Calculated properties

Al4BaS7 (110) in Pmn21, #31, top layer Al, then S, from the bulk band edges; HSE06; conduction band minimum below the vacuum level: 3.15 eV
RbVO2(SeO4)·3H2O (10-1) in P21, #4, top layer a half layer of Rb2O2, then H, from the bulk band edges; r2SCAN; conduction band minimum below the vacuum level: 3.84 eV
AgBS2 (13-1) in C2/c, #15, top layer S, then B, from the bulk band edges; r2SCAN+rVV10; conduction band minimum below the vacuum level: 3.67 eV
orthorhombic PbSrO3 (010) in Pnma, #62, top layer SrO, then O, from the bulk band edges; r2SCAN; conduction band minimum below the vacuum level: 3.57 eV
CdBaO2 (001) in Pnma, #62, 11.9 Å slab; optB88-vdW; conduction band minimum below the vacuum level: 3.67 eV
willemite (Zn2SiO4), (10-11)-oriented surface, top layer O (out of 3 O), then Zn, Si, O, Zn (out of ZnO) and 2 O, from the bulk band edges; r2SCAN; conduction band minimum below the vacuum level: 4.39 eV
CdPb6TeO10 (011) in C2221, #20, top layer 2 Pb (out of Pb2O2), then 2 O (out of Pb2O2) and PbO, from the bulk band edges; r2SCAN; conduction band minimum below the vacuum level: 2.94 eV
natrite (Na2CO3), (001)-oriented surface, top layer a half layer of Na, then O, from the bulk band edges; HSE06; conduction band minimum below the vacuum level: -1.06 eV
clinopyroxene MgGeO3 in C2/c, (010) surface, ending in 2 O over Mg, from the bulk band edges; r2SCAN; conduction band minimum below the vacuum level: 3.62 eV
V2HfO6 (001) in C2/m, #12, top layer O, then V, from the bulk band edges; HSE06; conduction band minimum below the vacuum level: 3.54 eV
RuSrO3 (100) in Cm, #8, top layer 2 O, then Ru, from the bulk band edges; r2SCAN; conduction band minimum below the vacuum level: 4.80 eV
Bi13O20 in I23, (110) surface, ending in half a plane of Bi over 3 O, from the bulk band edges; r2SCAN; conduction band minimum below the vacuum level: 4.21 eV
Ta2Zn4O9 (10-11) in P-3c1, #165, top layer O (out of 3 O), then Zn (out of Zn2Ta), O, 2 O, ZnTa (out of Zn2Ta), 2 O (out of 3 O) and Zn2Ta, from the bulk band edges; r2SCAN; conduction band minimum below the vacuum level: 3.50 eV
MoWTa2O11 in R3m, #160, 2D form, 1 ML; TPSS (remark: doubtful); conduction band minimum below the vacuum level: 5.95 eV
PbFCl-type LaSF (100), top layer LaSF, then LaSF, from the bulk band edges; r2SCAN; conduction band minimum below the vacuum level: 3.81 eV
Hg3CdTe4 (11-20) in R3m, #160, 11.5 Å slab; PBEsol; conduction band minimum below the vacuum level: 4.37 eV
Pr2O2Se (01-11) in P-3m1, #164, top layer O, then Pr, from the bulk band edges; HSE06 (remark: 4f levels left out); conduction band minimum below the vacuum level: 2.22 eV
GaIn2P2As (010) in Cm, #8, 10.2 Å slab; PBEsol; conduction band minimum below the vacuum level: 4.18 eV
BeGeN2 (110) in I-42d, #122, 7.4 Å slab; HSE12; conduction band minimum below the vacuum level: 3.31 eV
InCu2LaO4 (11-20) in P-3m1, #164, 9.0 Å slab; HSE06; conduction band minimum below the vacuum level: 2.89 eV
ZnSe (11-20) in R3m, #160, 4.0 Å slab; LDA; conduction band minimum below the vacuum level: 3.34 eV; vs expt.: ZnSe (F-43m): surface electron affinity = 3.9 eV
laurite (RuS2), (110)-oriented surface, top layer S, then Ru2S2, from the bulk band edges; r2SCAN; conduction band minimum below the vacuum level: 4.77 eV
Al4Sb3As (210) in P-43m, #215, top layer a half layer of Al, then Al and SbAs, from the bulk band edges; r2SCAN+rVV10; conduction band minimum below the vacuum level: 3.81 eV
CuYSTe (010) in P21/c, #14, 3.7 Å slab; HISS+SOC; conduction band minimum below the vacuum level: 2.28 eV